Calculations on CaN2 in I4/mmm with MACE-MPA-0 (machine-learned potential) yield a unit cell volume of 80.17 Å³ and a number of atoms in the cell of 6. With r²SCAN, we obtain for Nb<sub>3</sub>TaLi<sub>3</sub>CsS<sub>12</sub> in #148 a unit cell volume (hexagonal axes) of 1201 Å³ and a number of atoms in the cell of 60. Calculations on TiScO<sub>3</sub> in #160 with GGA-PBEsol yield a unit cell volume (hexagonal axes) of 177.2 Å³ and a number of formula units Z of 3. Calculations on ZnMgSe<sub>2</sub> in #6 with GGA-PBEsol yield a unit cell volume of 388.2 Å³ and a number of formula units Z of 4. Calculations on Ru2Rh in R32 with GGA-PBEsol yield a unit cell volume (hexagonal axes, 18 atoms) of 240.6 Å³. With r²SCAN+rVV10, we obtain for Pb2Ge2SeTe3 in R-3m a unit cell volume (hexagonal axes) of 690.7 Å³ and a number of atoms in the cell of 24. Calculations on BiSbSe3 in C2/m with PBE+D3(BJ) yield a unit cell volume of 534.1 Å³, a number of formula units Z of 4 and a volume per atom of 26.70 Å³. Calculations on BiSbAs<sub>2</sub> in #160 with rev-vdW-DF2 yield a unit cell volume (hexagonal axes) of 338.9 Å³, a number of formula units Z of 3 and a volume per atom of 28.24 Å³. Calculations on La2Pt2Pd4B in I4/mmm with r²SCAN yield a unit cell volume (Z = 2) of 315.9 Å³. With GGA-PBEsol, we obtain for TaSi<sub>5</sub>C<sub>6</sub> in #156 a unit cell volume of 131.3 Å³ and a number of atoms in the cell of 12. With r²SCAN, we obtain for Rh<sub>2</sub>PbLi<sub>2</sub>O<sub>6</sub> in #12 a unit cell volume (Z = 2) of 256.7 Å³. With HSE, we obtain for NaCl-type ThS a unit cell volume (8 atoms) of 183.9 Å³. Calculations on ReW in #131 with r²SCAN yield a unit cell volume of 123.6 Å³, a number of formula units Z of 4 and a volume per atom of 15.45 Å³. With r²SCAN+rVV10, we obtain for W<sub>2</sub>LuTlO<sub>8</sub> in #164 a unit cell volume (Z = 1) of 223.6 Å³. Calculations on RuGa2 in P4/mmm with r²SCAN yield a unit cell volume (3 atoms) of 50.13 Å³ and a volume per atom of 16.71 Å³. Calculations on BeMg<sub>5</sub>Sr<sub>3</sub>N<sub>6</sub> in #36 with r²SCAN+rVV10 yield a unit cell volume of 813.0 Å³ and a number of atoms in the cell of 60.